First-principles data

Q: What does r2SCAN give for BaInI3 (space group P6_3/m)?
A: The cell volume (10 atoms) is 401.2 Å³.

Task: estimate the MACE-MPA-0 (machine-learned potential) result for K4SbTaO6 (space group P3).
Answer: cell volume 214.9 Å³, number of formula units Z 1 and volume per atom 17.91 Å³

Q: What does PBE+D3(BJ) give for Ca2As (space group Fm-3m)?
A: The cell volume (Z = 4) is 329.5 Å³.

Q: What does AM05 give for VIr2Zn (space group P4/mmm)?
A: The cell volume (Z = 1) is 53.82 Å³.

Q: What does HSE06 give for CsTlCu2Br4 (space group I222)?
A: The cell volume is 598.3 Å³ and the number of formula units Z is 2.

Q: What does LDA give for Sc2RePt3Si4 (space group P-4m2)?
A: The cell volume is 159.4 Å³ and the number of formula units Z is 1.

Task: estimate the HSE06 result for Be2Zn3SSe4 (space group Imm2).
Answer: cell volume 398.4 Å³ and number of atoms in the cell 20

Task: estimate the PET-OMAD-S (machine-learned potential) result for Ba2La2TeS3 (space group Cm).
Answer: cell volume 473.2 Å³ and number of formula units Z 2

Q: What does r2SCAN give for CaLaZnNbN4 (space group I-4)?
A: The cell volume (Z = 2) is 237.3 Å³.

Task: estimate the PET-OMat-S (machine-learned potential) result for Pt3Ni5Si8 (space group Cm).
Answer: cell volume (Z = 2) 428.6 Å³ and volume per atom 13.39 Å³

Task: estimate the r2SCAN+rVV10 result for In2V2O7 (space group C2/m).
Answer: cell volume (22 atoms) 290.6 Å³

Q: What does r2SCAN+U give for Ra2MnPaO6 (space group I4/mmm)?
A: The cell volume is 312.6 Å³ and the number of atoms in the cell is 20.

Task: estimate the r2SCAN result for AgGa5Se4S4 (space group P-42m).
Answer: cell volume (14 atoms) 326.6 Å³

Q: What does PBE+D3 give for GaBP2 (space group P3m1)?
A: The cell volume is 62.97 Å³ and the number of formula units Z is 1.

Task: estimate the r2SCAN+rVV10 result for In2USe3 (space group C2/m).
Answer: cell volume 697.2 Å³ and number of atoms in the cell 24

Q: What does HSE06 give for LaAlF6 (space group Fm-3m)?
A: The cell volume is 567.4 Å³ and the number of atoms in the cell is 32.